Simulation summary

Crystal, Symmetry, Case, Method, Remark, Result
Sr2MgP2, Cmc21, -, r2SCAN + SOC, -, 900 K thermoelectric power (TEP) without doping -498 μV/K
ε-tricobalt nitride, -, -, r2SCAN, -, net magnetic moment μ 0.00 μB/atom
tetragonal YBiV2O8, "I-4m2, no. 119", temperature: 600 K, r2SCAN, -, median mean free path Λ of thermal energy carriers 8.5 nm; median vg of heat-carrying phonons 2.5 km/s; median τ of heat-carrying phonons 2.6 ps
perovskite barium hafnium sulfide, -, -, r2SCAN shifted to the HSE06 gap, -, "computed absorption onset relative to the band gap 0.84 eV; E_onset (direct absorption, α = 10/μm) 3.48 eV; direct optical absorption coefficient α at λ = 589 nm 0.30 per μm; η_max of an ideal 0.5 μm thick solar cell (direct transitions only) 11.6 %"
hexagonal Sc3Co2RuSn3, "P-62m, no. 189", -, r2SCAN, -, density of states at the Fermi energy including spin-orbit interaction 0.56 per eV per atom
cubic CaPt3O4, "Pm-3n, no. 223", -, r2SCAN, -, 5d orbital population per Pt atom (occupied states) 8.4; normalized first moment of the occupied Pt 5d projected density of states about EF -3.76 eV; 2p orbital population per O atom (occupied states) 5.0; normalized first moment of the occupied O 2p projected density of states about EF -6.33 eV
zircon-type lutetium phosphate, "I41/amd, no. 141", -, r2SCAN, -, "2p orbital population per O atom (occupied states) 5.0; oxygen 2p band centre (filled states only, valence band top at zero) -2.71 eV"
orthorhombic Sn2Te2Se, "Cmc21, no. 36", -2.25% [100] uniaxial strain, PET-MAD-S 1.6 (machine-learned potential), -, cell volume per atom 30.5 A^3/atom
Ni7Sn8, P2/m, -, r2SCAN, -, cell volume per atom 17.0 A^3/atom
tetragonal CoRh3Zn2, "P4/mmm, no. 123", -, r2SCAN, -, net magnetic moment μ 0.68 μB/atom
Mg2SnF6, P-31m, -, r2SCAN, -, computed minimum direct band gap with spin-orbit coupling 4.72 eV
Zr2(AsO4)2(SO4), Cc, -, r2SCAN, -, average electron effective mass 9.00 m0
BaAg2MnV2O8, P-3, -, r2SCAN+U, -, ρ_calc 5.43 g/cm³; energy above the lowest-energy combination of other phases 8 meV/atom
HfZrSnSe6, P312, -, HSE06+D3(BJ), -, E_form -1.12 eV/atom
La2AgBi, P4/mmm, -, r2SCAN+rVV10, -, elastic modulus c11 78.8 GPa; elastic modulus c12 44.0 GPa; elastic modulus c13 43.7 GPa; elastic modulus c33 90.9 GPa; elastic modulus c44 29.7 GPa; elastic modulus c66 14.7 GPa
a-P0.6Al0.4O2.1/GaN stack, -, -, dielectric-dependent PBE0, a learned potential made the glass, computed electronic band gap of the insulating layer 9.245 eV
tetragonal LaSc2InN4, "P4/mmm, no. 123", lattice parameters set to YSc2InN4 values, LDA (VWN), -, density of states N(E) averaged over approximately EF ± 0.2 eV 0.234 states/eV per atom
monoclinic Au2(Se2O5)(SeO3)2, "C2/c, no. 15", "H in an interstitial position, Δμ from equilibrium with the host's decomposition products", r2SCAN with HSE06 band edges, further charges may be stable, midgap formation energy 0.27 eV
(0001)-oriented rhombohedral Cu2NiMn3O8 surface, "R-3m, no. 166", "top layer half a plane of Ni, then Cu, from the bulk band edges", HSE06, -, valence band maximum below the vacuum level 4.19 eV
Y2CoAl4Si2, I4/mmm, -, r2SCAN, -, E_form -0.64 eV/atom
AuSc5Se4, I4/m, -, r2SCAN, -, real dielectric function ε1(633 nm) -2.3; absorptive part ε2 of the complex permittivity for 633 nm light 10
glassy 33.1La2O3·24.4Ta2O5·42.5GeO2, -, -, r2SCAN+rVV10, a learned potential made the glass, electronic dielectric constant 3.84; ε(0) 16.6
Na2CoTeO6, Cc, -, r2SCAN+U, -, mean atoms-in-molecules (AIM) charge on Na 0.89 e; mean atoms-in-molecules (AIM) charge on Co 1.67 e; mean atoms-in-molecules (AIM) charge on Te 3.39 e; mean atoms-in-molecules (AIM) charge on O -1.14 e
Hf3NiRh2InAl2, Amm2, -, r2SCAN, -, cell volume per atom 16.9 A^3/atom